First-principles data

According to perturbation theory (r2SCAN), TlInSe2 (R3m) (temperature: 300, bands: hse06, carriers: electrons, doping: 19) has an electronic permittivity, as AMSET was given it of 10.6.